DFT results

tetragonal Al5PtZr (space group P4/mmm)
functional: r²SCAN
plasma frequency: 4.82 eV
rms Fermi velocity: 7.11 ×10⁵ m/s
resistivity times mean free path: 16.3 ×10⁻¹⁶ Ω m²
lowest plasma frequency: 3.34 eV
highest plasma frequency: 5.41 eV
resistivity times mean free path along best axis: 13.2 ×10⁻¹⁶ Ω m²

cubic IrTi3 (space group Fm-3m)
functional: r²SCAN
interband ε2 (3 eV): 15
interband ε2 (5 eV): 13

scheelite LaNbO4, -0.8% biaxial strain in the (001) plane
functional: r²SCAN
static dielectric constant: 17
measured: unstrained LaNbO4 (C2/c): static permittivity 19.3 (ceramic, microwave frequency)

orthorhombic BaCaP2Zn (space group Cmc21)
functional: HSE
calculated band gap: 1.2 eV

SiC, As migration by the vacancy mechanism, 4H, on Si's site, paired with a vacancy of Si, charge -2, unpaired electrons: 1
functional: RPA+ on r2SCAN's orbitals
remark: The program warned of lost_moment; this method missed its lab check
migration barrier (within the (0 0 1) plane): 2.85 eV

tetragonal Al4GeIr (space group I41/amd), (001) face, terminated by a half-occupied layer of Al, with IrGe beneath
functional: r²SCAN
work function: 4.2 eV

CdF2(110)/cubic CuI(110) heterointerface
functional: r2SCAN+rVV10 with HSE06 band edges
valence offset (film less substrate): -4.25 eV
conduction offset (film less substrate): -1.58 eV

monoclinic NbTaV3 (space group Cm), at 12 GPa
functional: MS0
volume: 14 Å³ per atom

orthorhombic O3SiZn (space group Ibam)
functional: r2SCAN shifted to the HSE06 gap
refractive index at long wavelengths: 1.63
electronic permittivity: 2.65
refractive index at 589 nm: 1.64
birefringence at long wavelengths: 0.061
birefringence at 589 nm: 0.063
Abbe number: 66
measured: O3SiZn (amorphous): refractive index 1.65 (at 589 nm)

tetragonal As2La2Sr (space group P4/mbm)
functional: r2SCAN+rVV10
density: 5.92 g/cm³

tetragonal Ca3Mg4 (space group I4/mmm)
functional: r²SCAN
elastic constant (C11): 42.1 GPa
elastic constant (C12): 15.7 GPa
elastic constant (C13): 22.9 GPa
elastic constant (C33): 39.9 GPa
elastic constant (C44): 28.0 GPa
elastic constant (C66): 26.6 GPa

tetragonal AgIn5Te8 (space group P-42m), electron carriers
functional: HSE06 + SOC
highest power factor over relaxation time (300 K): 6.6 ×10¹⁰ W/(m K² s)
highest power factor over relaxation time (600 K): 23 ×10¹⁰ W/(m K² s)
highest power factor over relaxation time (900 K): 42 ×10¹⁰ W/(m K² s)

orthorhombic Ge2LiNd (space group Pnma)
functional: r²SCAN
interband ε2 (0.5 eV): 17
interband ε2 (0.75 eV): 19
interband ε2 (1 eV): 21
interband ε2 (1.25 eV): 16
interband ε2 (1.5 eV): 17
interband ε2 (2 eV): 17

orthorhombic GaScSe5Sr2 (space group Cmc21), at 600 K
functional: r2SCAN+rVV10
median speed (heat carriers along the worst direction): 1.6 km/s
median lifetime (heat carriers along the worst direction): 8.7 ps

wurtzite-derived N4WZn3, N self-interstitial
functional: r2SCAN with HSE06 band edges
remark: further charges may be stable
zero phonon line (electron capture at charge +1): 2.42 eV
relaxation energy (electron capture at charge +1): 0.60 eV
emission peak if radiative (electron capture at charge +1): 1.82 eV
emission width at 300 K (electron capture at charge +1): 0.61 eV

tetragonal PdPt3Si4Zr2 (space group P-4m2)
functional: r²SCAN
calculated band gap: 0.0 eV

trigonal Al3Ge2O14SbSr3 (space group P321), Si substitutional on Sb
functional: r2SCAN with HSE06 band edges
remark: further charges may be stable
unpaired electrons (charge 0): 1
unpaired electrons (charge -1): 0.00

triclinic C12H11BrN2O2S (space group P-1)
functional: r2SCAN+rVV10
energy above hull: 182 meV/atom
cohesive energy: 4.98 eV/atom
density: 1.78 g/cm³

cubic ordered Hg0.75Cd0.25Te (space group P-43m)
functional: r²SCAN
lowest optical phonon at the zone centre (negative if imaginary): 14.95 cm⁻¹
mean lattice thermal conductivity at 300 K: 0.882 W/(m K)

monoclinic Au2GeNiO4 (space group P2/m)
functional: r2SCAN+U
energy above hull: 22 meV/atom
density: 10.26 g/cm³
formation energy with spin-orbit coupling: -1.076 eV/atom

monoclinic LuNbO4 (space group P2/c)
functional: r²SCAN
rms displacement along one axis at 0 K (Lu): 0.029 Å
rms displacement along one axis at 0 K (Nb): 0.031 Å
rms displacement along one axis at 0 K (O): 0.054 Å

monoclinic Ga2STe2 (space group Cc), at 600 K
functional: r2SCAN+rVV10
median free path (heat carriers): 27 nm
median speed (heat carriers): 1.7 km/s
median lifetime (heat carriers): 14 ps

Fe3GaSi2 (space group P6/mmm)
functional: r2SCAN+DMFT at 600 K with a fixed double counting
magnetic ions' share of the states at the poorer edge of the gap by DMFT, taken as 0 if there is no gap or a wide band sets it: 0.00 %

monoclinic CoEr2Ge2 (space group C2/m)
functional: r²SCAN
elastic constant (C44): 67.3 GPa
elastic constant (C55): 60.5 GPa
elastic constant (C66): 63.6 GPa
elastic constant (C15): -6.5 GPa
elastic constant (C25): 10.9 GPa
elastic constant (C35): 5.1 GPa